## Ti9In4C6 (space group P63/mmc)
r2SCAN results
net spin moment: 0.00 μB per atom

## monoclinic HfSn$_{3}$ (space group P2/m, monoclinic)
r2SCAN results
net spin moment: 0.00 μB per atom

## cubic Pt$_{7}$Rh (space group Fm$\bar{3}$m, cubic)
r2SCAN results
net spin moment: 0.41 μB per atom

## zinc blende manganese telluride, fixed MgTe cell
r2SCAN results
net spin moment: 2.50 μB per atom

## hexagonal FePdS$_{2}$ (space group P$\bar{6}$m2, hexagonal), under uniaxial strain of -2% in the [0001] direction
LDA results
net spin moment: 0.00 μB per atom

## cubic Ag$_{3}$Fe (space group Pm$\bar{3}$m, cubic)
WC results
remark: not the ground state
net spin moment: 0.74 μB per atom

## RbNa2BeF6 (space group C2/c)
r2SCAN results
net spin moment: 0.10 μB per atom

## tetragonal Cr$_{3}$Ga$_{2}$Mn (space group P4mm, tetragonal)
r2SCAN results
net spin moment: 0.09 μB per atom

## MnP-type platinum silicide
r2SCAN+rVV10 results
net spin moment: 0.00 μB per atom

## matlockite-type strontium fluoroiodide
r2SCAN+rVV10 results
net spin moment: 0.00 μB per atom

## Y2Zr3N6 (space group C2/m)
r2SCAN results
net spin moment: 0.00 μB per atom

## orthorhombic Co$_{3}$P$_{2}$Y (space group Pmmn, orthorhombic)
r2SCAN results
net spin moment: 0.19 μB per atom